Simulation summary

UCe₃Rb₄Te₈ in R-3m by r²SCAN+rVV10 -> E_above_hull 0.0 meV atom⁻¹, E_coh per atom 4.21 eV atom⁻¹, ρ 5.30 g/cc, heat of formation with spin-orbit effects included -1.535 eV atom⁻¹
TiSc₂Ag₂S₆ in P-31m by r2SCAN -> shortest Ti–S bond length 2.46 Å, shortest Sc–S bond length 2.57 Å, shortest Ag–S bond length 2.76 Å
interface between IrSn₂ and α-Ga₂O₃(0001) by r²SCAN with HSE06 band edges (remark: this method failed its lab check) -> electron barrier height 0.92 eV, hole barrier height 3.70 eV
Al₂C₃N₆ in R-3c, Al self-interstitial (Alᵢ) by DD-RSH-CAM -> (+3/+1) defect level above the top of the valence band 3.02 eV, (+3/+1) defect level below the bottom of the conduction band 2.53 eV, (+1/−1) defect level above the top of the valence band 3.79 eV, (+1/−1) defect level below the bottom of the conduction band 1.77 eV, (−1/−3) defect level above the top of the valence band 4.49 eV, (−1/−3) defect level below the bottom of the conduction band 1.07 eV
Bi₃SbS₆ in Cmc2₁ by r²SCAN+rVV10 -> m*_DOS (electrons) 2.0 m_e, electron effective density of states (Nc) at room temperature 7.2e+19 cm^-3, splitting between the lowest and second-lowest conduction bands 0.00 eV, hole effective mass 1.3 m_e, m_dh* 2.4 m_e, N_v at room temperature 9.1e+19 cm^-3
pyrite-type platinum dinitride, valence-band holes by HSE06 + SOC -> Seebeck coefficient S at T = 600 K and doping concentration 1e+18 cm⁻³ 645 uV/K, Seebeck coefficient S at T = 600 K and doping concentration 1e+19 cm⁻³ 448 uV/K, Seebeck coefficient S at T = 600 K and doping concentration 1e+20 cm⁻³ 259 uV/K, Seebeck coefficient S at T = 600 K and doping concentration 1e+21 cm⁻³ 110 uV/K
PdSe₂(001)/PbZrO₃(001) interface by r²SCAN+rVV10 -> work of separation 0.58 J/m², minimum atom–atom distance between film and substrate 2.81 Å, potential step due to the interface dipole -0.12 eV
CaYCuSe2S in Cmcm, electrons by HSE06 + SOC -> max. power factor/τ (T = 600 K) 11 ×10¹⁰ W/(m K² s), max. power factor/τ (T = 900 K) 20 ×10¹⁰ W/(m K² s)
Ta4Ti3 in P6/mmm by vdW-DF-cx -> density of states N(E) averaged over approximately E_F ± 0.2 eV 1.707 states/eV per atom
La3Mo4O16F in P-1, O on F's site, in the growth that favours it most by r²SCAN with HSE06 band edges -> defect formation energy of the +1 charge state for E_F at the valence band edge 0.00 eV, defect formation energy of the 0 charge state for E_F at the valence band edge 1.76 eV, defect formation energy of the -1 charge state for E_F at the valence band edge 3.67 eV
K₂Se₃(100)/Ta₃N₅(001) interface by r²SCAN+rVV10 -> work of separation 0.645 J/m², minimum atom–atom distance between film and substrate 2.62 Å, potential step due to the interface dipole 0.703 eV
Ni₄PtPd₂Cr in P4/mmm by LDA (remark: not the ground state) -> total magnetic moment per atom 0.13 μB per atom